[PBE] rhodium monosilicide (RhSi) [P21/c]: conventional cell volume (Z = 4) = 107.5 Å³
[PBEsol] cadmium thioindate (CdIn2S4) [Ama2]: unit cell volume = 704.3 Å³, number of formula units Z = 4
[r2SCAN] CsCl-type MgLu: volume of the conventional unit cell (2 atoms) = 51.38 Å³
[r2SCAN] TaO3CN [P21]: volume of the conventional unit cell (12 atoms) = 180.1 Å³, volume per atom = 15.01 Å³
[PBEsol] BiIn6Ca3Sb2 [C2/m]: unit cell volume = 629.7 Å³, number of atoms in the cell = 24, volume per atom = 26.24 Å³
[r2SCAN] BaGe3 [P63/mmc]: unit-cell volume = 208.5 Å³, number of atoms in the cell = 8
[EAM (force field)] Pt5Pd [C2/m]: unit cell volume (Z = 2) = 179.5 Å³, volume per atom = 14.96 Å³
[r2SCAN] Ta2Ge2C [P-3m1]: unit cell volume = 79.60 Å³, number of formula units Z = 1, volume per atom = 15.92 Å³
[HSE06] orthorhombic strontium zirconium trioxide [Pnma]: unit cell volume = 275.8 Å³, number of atoms in the cell = 20
[LDA] SrBa [Fd-3m]: unit cell volume = 809.8 Å³, number of formula units Z = 8
[PBE] InAgCoSb [Pmn21]: cell volume V (8 atoms) = 162.9 Å³, volume per atom = 20.37 Å³
[r2SCAN] Ho3NSe3 [C2/c]: cell volume V (Z = 8) = 1336 Å³